Ba2PdAl3 (P6_3/mmc, No. 194) by r2SCAN => D(E_F) 0.56 per eV per atom
Mg3HgS4 (P-43m), Mg on Hg's site, in the growth that favours it most by r2SCAN with HSE06 band edges => energy of formation for net charge +2 with the electron chemical potential at the VBM 0.39 eV, energy of formation for net charge 0 with the electron chemical potential at the VBM -0.04 eV
Sc11Nb3O24 (P1, No. 1) by HSE06 => computed energy band gap 4.80 eV
CsK2 (P6_3/mmc, No. 194), (0001) surface, terminated by half a layer of K over Cs by r2SCAN => work function φ 1.96 eV
triclinic Mg2V2O7 (001) on top of trigonal BaMg2As2 (0001) by r2SCAN+rVV10 with HSE06 band edges => band offset VBM(Mg2V2O7) − VBM(BaMg2As2) -3.51 eV, band offset CBM(Mg2V2O7) − CBM(BaMg2As2) -0.860 eV
Ag2PbFeF8 (P2/m, No. 10) by r2SCAN+U => magnetic moment at the Ag site -0.31 Bohr magnetons, magnetic moment at the Fe site 4.08 Bohr magnetons
Pt2Sn3 (P6_3/mmc, No. 194) by PBEsol+SOC => electron-phonon interaction constant λ_el-ph 0.40, Σλ_ν/λ for the three lowest phonon branches (ν = 1–3) 34 %, superconducting critical temperature T_c 0.15 K, T_c (anisotropic) 0.18 K, superconducting transition temperature from the McMillan formula 0.18 K, Allen–Dynes T_c 0.18 K
CoNiB2 (Amm2) by r2SCAN => Co 3d projected DOS at the Fermi level (states/eV per Co atom) 0.54, Ni 3d projected DOS at the Fermi level (states/eV per Ni atom) 0.25, B 2p projected DOS at the Fermi level (states/eV per B atom) 0.13